Eu₂H₂ICl [P4mm, No. 99]; r²SCAN; distance to the convex hull: 15 meV atom⁻¹; energy of cohesion: 3.47 eV per atom; mass per unit volume: 5.86 g cm⁻³; DFT+SOC formation energy: -1.529 eV per atom
CsPr(CO₃)₂ [P1̄, No. 2]; r²SCAN; electron effective mass at 24° from [111]: 1.8 m₀; electron effective mass at 6° from [11̄1]: 1.9 m₀; electron effective mass at 19° from [101̄]: 2.9 m₀
BaMgGa₃ [I4̄m2, No. 119]; GGA-PBEsol; lowest q = 0 optical phonon frequency ν_opt (minus sign if imaginary): 79.55 1/cm
MnIn2F6 [Imma]; r2SCANh; average volume per atom: 18.6 Å³ per atom
Nb₃VTe₈ [R3̄m, No. 166]; HSE; calculated Eg: 0.00 eV
delafossite cuprous ferrite(112̄0) surface [R3̄m, No. 166], top layer CuFeO₂, then CuFeO₂; r2SCAN+U; specific surface energy: 1.05 J m-2
In₂Ga₄Sn [Cmmm, No. 65]; r²SCAN; mean Bader basin volume V_Bader of In: 25.6 Å^3; mean Bader basin volume V_Bader of Ga: 19.5 Å^3; mean Bader basin volume V_Bader of Sn: 24.6 Å^3
Hf₂TiN₃ [I4/mmm, No. 139]; OFR2; average volume per atom: 10.9 Å³ per atom